Calculated properties

- MnFe2Co3 (P4/mmm): r2SCAN meta-GGA unit cell volume 69.09 Å³, number of formula units Z 1
- NiAs-type SbTi (P6_3/mmc): DFT (PBEsol) unit cell volume 85.28 Å³, number of atoms in the cell 4
- Ce3NiS6 (Cmc2_1): r2SCAN meta-GGA unit cell volume (40 atoms) 966.0 Å³
- Al4CsLiSb2Te4 (P1): optB86b-vdW unit cell volume 1528 Å³, number of formula units Z 4
- AuNb8Ni3 (C2/m): r2SCAN meta-GGA unit cell volume (24 atoms) 383.0 Å³, volume per atom 15.96 Å³
- Ca23CrHf4O32 (P2/m): r2SCAN0 unit cell volume (Z = 1) 851.4 Å³
- Ge3PbSn2Te6 (P1): DFT (PBEsol) unit cell volume (12 atoms) 349.6 Å³, volume per atom 29.13 Å³
- Ga3Hf2 (P-1): PET-MAD-S 1.6 (machine-learned potential) unit cell volume 89.49 Å³, number of atoms in the cell 5, volume per atom 17.90 Å³
- Cu6TiY (Pmm2): SevenNet-l3i5 (machine-learned potential) unit cell volume (Z = 1) 117.6 Å³
- GaN2Zr3 (P6_3/mmc): r2SCAN meta-GGA unit cell volume 176.5 Å³, number of formula units Z 2, volume per atom 14.71 Å³
- Ag2PbTe3 (Cc): DFT (PBEsol) unit cell volume 800.7 Å³, number of atoms in the cell 24
- Mg2Pt9Au (P4/mmm): PET-OMat-S (machine-learned potential) unit cell volume 188.4 Å³, number of atoms in the cell 12
- Bi2S2Se (Pnnm): DFT (PBEsol) unit cell volume 293.8 Å³, number of atoms in the cell 10, volume per atom 29.38 Å³
- B2FrO6Pa (Pmn2_1): r2SCAN meta-GGA unit cell volume (Z = 2) 350.2 Å³, volume per atom 17.51 Å³
- NiCoMnMo4B7N7S8Cl6 (P3): r2SCAN+rVV10 unit cell volume 567.7 Å³, number of atoms in the cell 35
- N3TaTh (Pm-3m): r2SCAN meta-GGA unit cell volume (Z = 1) 66.15 Å³
- Hg4S3Se (I4/mmm): HSE06 hybrid DFT unit cell volume 345.1 Å³, number of formula units Z 2, volume per atom 21.57 Å³
- CdCu2S3SeSi (Cm): rev-vdW-DF2+U unit cell volume 322.7 Å³, number of atoms in the cell 16, volume per atom 20.17 Å³
- Lu2SiS (R-3m): HSE06 hybrid DFT unit cell volume (hexagonal axes) 262.6 Å³, number of atoms in the cell 12
- rock-salt NU: OFR2 unit cell volume 113.0 Å³, number of formula units Z 4
- Ni3Sb3Sc2Zn (P3m1): r2SCAN+rVV10 unit cell volume (9 atoms) 162.6 Å³
- HfSi8TaTi6 (Pmm2): DFT (PBEsol) unit cell volume (16 atoms) 234.5 Å³
- Ba2GePd (R3m): r2SCAN meta-GGA unit cell volume (hexagonal axes, 12 atoms) 476.9 Å³
- Cr2Nb5 (R-3m): DFT (PBEsol) unit cell volume (hexagonal axes) 329.1 Å³, number of formula units Z 3